Computed values

BaIn [P-1] was studied in PET-OMat-S (machine-learned potential), where its unit cell volume (Z = 4) equals 315.4 Å³ and its volume per atom equals 39.43 Å³.
RbICl2 [P63/mmc] was studied in DFT (r2SCAN), where its unit cell volume equals 376.4 Å³ and its number of atoms in the cell equals 8.
Within DFT (PBEsol), SrLiIn4Pd2 [Immm] is found to have a unit cell volume of 346.4 Å³ and a number of formula units Z of 2.
monoclinic ZrO2 was studied in DFT (r2SCAN), where its unit cell volume (12 atoms) equals 141.7 Å³.
Y3AlSe2 [C2/m] was studied in DFT (r2SCAN), where its unit cell volume equals 301.7 Å³, its number of formula units Z equals 2 and its volume per atom equals 25.14 Å³.
Within BEEF-vdW, SrPtAuZn [R3m] is found to have a unit cell volume (hexagonal axes, 12 atoms) of 283.4 Å³.
FeIrZn [Cmcm] was studied in DFT (r2SCAN), where its unit cell volume equals 159.5 Å³ and its number of formula units Z equals 4.
ZrWIr6 [P-6m2] was studied in r2SCAN+D3(BJ), where its unit cell volume equals 118.3 Å³ and its number of formula units Z equals 1.
Within r2SCAN+rVV10, PtHfS4 [R-3m] is found to have a unit cell volume (hexagonal axes, 18 atoms) of 382.3 Å³.
Hf3CuO [Cmcm] was studied in DFT (r2SCAN), where its unit cell volume equals 315.0 Å³ and its number of formula units Z equals 4.
Ru2IrO7 [P21/c] was studied in r2SCAN+rVV10, where its unit cell volume (40 atoms) equals 418.4 Å³.
Within r2SCAN+rVV10, CuAsO2 [Pbcm] is found to have a unit cell volume of 222.2 Å³, a number of formula units Z of 4 and a volume per atom of 13.89 Å³.
Within PET-OMat-S (machine-learned potential), Ba2HgCoO4 [P4/mmm] is found to have a unit cell volume of 154.3 Å³, a number of formula units Z of 1 and a volume per atom of 19.28 Å³.
Within r2SCAN+rVV10, Na3Nd2TbSe6 [C2/m] is found to have a unit cell volume of 631.9 Å³, a number of formula units Z of 2 and a volume per atom of 26.33 Å³.
Sr2LaNi [P4mm] was studied in r2SCAN+rVV10, where its unit cell volume equals 139.0 Å³, its number of atoms in the cell equals 4 and its volume per atom equals 34.76 Å³.
ZnTe [P42/mnm] was studied in DFT (PBEsol), where its unit cell volume equals 236.1 Å³, its number of formula units Z equals 4 and its volume per atom equals 29.52 Å³.
HAlSe2 [Cm] was studied in hybrid DFT (HSE06), where its unit cell volume equals 162.6 Å³ and its number of formula units Z equals 2.
Sc5PdCu4 [P4/mmm] was studied in DFT (r2SCAN), where its unit cell volume equals 171.4 Å³ and its number of atoms in the cell equals 10.
Within DFT (r2SCAN), Ta6RhSb [Pm-3] is found to have a unit cell volume of 141.8 Å³ and a number of formula units Z of 1.
Within PBE+D3(BJ), BiSbSeTe2 [Cm] is found to have a unit cell volume of 622.5 Å³ and a number of formula units Z of 4.
HfCd2In [P4/mmm] was studied in DFT (r2SCAN), where its unit cell volume (Z = 1) equals 83.60 Å³.
Within DFT (r2SCAN), Cd2Sb2O7 [P21] is found to have a unit cell volume (44 atoms) of 554.0 Å³.
Within SevenNet-l3i5 (machine-learned potential), InSbSnS [R3m] is found to have a unit cell volume (hexagonal axes, 12 atoms) of 390.2 Å³.
AlNbO4 [F-43m] was studied in DFT (PBEsol), where its unit cell volume (24 atoms) equals 568.1 Å³.
SrCu2As2 [I4/mmm] was studied in DFT (r2SCAN), where its unit cell volume (Z = 2) equals 189.6 Å³.
Within DFT (r2SCAN), MgNiAl5 [P2/m] is found to have a unit cell volume of 452.2 Å³ and a number of formula units Z of 4.
Within DFT (r2SCAN), MgZr3Fe8 [R3m] is found to have a unit cell volume (hexagonal axes, 36 atoms) of 525.2 Å³.
InGa3Al2N6 [Cm] was studied in MACE-MPA-0 (machine-learned potential), where its unit cell volume (24 atoms) equals 287.6 Å³.
Within DFT-LDA, Pb5SeTe4 [R3m] is found to have a unit cell volume (hexagonal axes) of 1197 Å³, a number of formula units Z of 3 and a volume per atom of 39.91 Å³.
Within DFT (PBEsol), Sn5Si3 [P-4m2] is found to have a unit cell volume of 227.7 Å³ and a number of formula units Z of 1.
Ag2TiTe3 [C2/m] was studied in DFT (r2SCAN), where its unit cell volume equals 646.8 Å³ and its number of atoms in the cell equals 24.
LiPF6 [Fm-3m] was studied in DFT (PBEsol), where its unit cell volume equals 387.3 Å³ and its number of formula units Z equals 4.